With PET-OMat-S (machine-learned potential), we obtain for Mn2B in I4/mcm a cell volume V (12 atoms) of 105.4 Å³ and a volume per atom of 8.786 Å³.

With PBEsol, we obtain for PdNi2Si2 in P4/mbm a cell volume V of 118.3 Å³ and a number of formula units Z of 2.

Calculations on Sc2RuCo in Fm-3m with PET-OMat-S (machine-learned potential) yield a cell volume V (Z = 4) of 254.2 Å³.

With MACE-MPA-0+D3(BJ) (machine-learned potential), we obtain for BiSbTe3 in Cm a cell volume V (10 atoms) of 327.2 Å³.

Calculations on ZrRuGe in Ima2 with r2SCAN yield a cell volume V (Z = 12) of 593.6 Å³.

With r2SCAN+rVV10, we obtain for BaSb2Te4 in Cmcm a cell volume V of 992.3 Å³, a number of formula units Z of 4 and a volume per atom of 35.44 Å³.

Calculations on MgGa2S4 in C2/c with PBE yield a cell volume V (84 atoms) of 1830 Å³ and a volume per atom of 21.79 Å³.

With MACE-MPA-0 (machine-learned potential), we obtain for Na12In2CuAgO8 in Amm2 a cell volume V (48 atoms) of 892.9 Å³.

With LDA, we obtain for anti-Ruddlesden-Popper Ba4Sb2O in I4/mmm a cell volume V (14 atoms) of 475.5 Å³.

Calculations on MoP in Pnma with r2SCAN yield a cell volume V of 116.2 Å³ and a number of formula units Z of 4.

Calculations on YSb2O4I in P4/mmm with r2SCAN yield a cell volume V of 139.1 Å³ and a number of formula units Z of 1.

With PBE, we obtain for Nb3Ni4C7 in Cmcm a cell volume V of 535.9 Å³ and a number of formula units Z of 4.